DFT results

Q: What does MS-PBEl give for a thin (11-20)-oriented layer of Ba4CaTe5 (slab thickness ca. 10 Å, Miller indices {110} in the underlying cubic lattice, Pb substitution at the outermost Ba positions)?
A: The ionization potential (IP) is 5.02 eV.

Task: estimate the r2SCAN+U result for Ti2(SO4)3 [P-1].
Answer: Curie transition temperature 4.0 K, TMF 5.6 K, θCW 5.6 K, spin-wave bandwidth 4.8 meV, spin-wave stiffness 11 meV Å² and exchange stiffness 0.04 pJ/m

Task: estimate the DFT (r2SCAN) result for SrZrCu4Al2 [P-6m2].
Answer: Cu–Al nearest-neighbor distance 2.50 Å, Zr–Cu nearest-neighbor distance 2.57 Å and Sr–Cu nearest-neighbor distance 3.14 Å

Task: estimate the SevenNet-l3i5 (machine-learned potential) result for Ta8Nb3 [C2/m] ((001) in-plane biaxial strain of -3%).
Answer: cell volume per atom 18.2 A^3/atom

Q: What does DFT (PBEsol) give for K2SBr3F3 [Fmm2]?
A: The optical transition energy (median) is 4.327 eV.

Q: What does DFT (r2SCAN) give for MoCoP [P-62m]?
A: The interband contribution to ε2 at 0.5 eV is 53, the interband contribution to ε2 at 0.75 eV is 34, the interband contribution to ε2 at 1 eV is 47, the interband contribution to ε2 at 1.25 eV is 41, the interband contribution to ε2 at 1.5 eV is 34 and the interband contribution to ε2 at 2 eV is 24.

Task: estimate the DFT (r2SCAN) result for a (110)-oriented surface of Ni2MnIn [Fm-3m] (Ni2MnIn-terminated, with Ni2MnIn beneath).
Answer: E_surf 1.43 J m⁻²

Task: estimate the DFT (r2SCAN) result for Y2Ir12P7 [P-3].
Answer: formation energy -0.74 eV per atom

Task: estimate the DFT (r2SCAN) result for ZrPtGa5 [P4/mmm].
Answer: average Bader charge of Zr 1.36 e, average Bader charge of Pt -1.40 e and average Bader charge of Ga 0.01 e

Task: estimate the DFT (r2SCAN) result for Ni2Cu3Al3 [P-1].
Answer: plasma energy ħω_p 5.63 eV, rms electron group velocity at EF 6.84 ×10⁵ m/s, ρλ 11.3 ×10⁻¹⁶ Ω m², ωp,min 5.16 eV, largest principal value of ωp 6.11 eV and ρλ along the most favorable axis 9.81 ×10⁻¹⁶ Ω m²

Q: What does r2SCAN+U give for SrMnIrO6 [P312] (at 300 K)?
A: The phonon frequency below which 50% of the heat is carried for a grain size of 100 nm is 77 1/cm and the phonon frequency below which 90% of the heat is carried for a grain size of 100 nm is 204 1/cm.

Task: estimate the hybrid DFT (HSE06) result for BiMgGaS4 [Imma].
Answer: theoretical Eg 0.58 eV

Q: What does DFT (r2SCAN) give for TaB2 [I41/amd]?
A: The rms displacement of Ta along c at 298 K is 0.045 Å, the square root of the mean-square displacement (MSD) of Ta along an axis normal to c at 298 K is 0.049 Å, the rms displacement of B along c at 298 K is 0.056 Å and the square root of the mean-square displacement (MSD) of B along an axis normal to c at 298 K is 0.061 Å.

Task: estimate the DFT (r2SCAN) result for D019 Mn3Ge.
Answer: cell volume per atom 13.7 A^3/atom

Q: What does r2SCAN+rVV10 with HSE06 band edges give for K on Rb's site in RbAuBr4 [P21/c] (in equilibrium with the phases into which the crystal would decompose)?
A: The energy of formation for net charge 0 with the electron chemical potential at the VBM is 0.02 eV.

Task: estimate the DFT (r2SCAN) result for LaIr2Zn4 [P42/mnm].
Answer: wavelength of the dip in reflectivity 650 nm and reflectance at the dip minimum 56 %